Simulation summary

crystal	space group	functional	result
RuPtCuAl$_{3}$	Amm2, orthorhombic	HSE06 hybrid DFT	unit-cell volume 166.9 Å³; number of atoms in the cell 12; volume per atom 13.91 Å³
PbTi2ZrO6	R32	SevenNet-0 (machine-learned potential)	volume of the unit cell (hexagonal axes, 30 atoms) 360.8 Å³; volume per atom 12.03 Å³
CdSnSb2	P3m1	PET-OMat-S (machine-learned potential)	unit cell volume (4 atoms) 146.0 Å³
Cr$_{2}$Ir	Fd$\bar{3}$m, cubic	r2SCAN meta-GGA	cell volume V (Z = 8) 290.7 Å³; volume per atom 12.11 Å³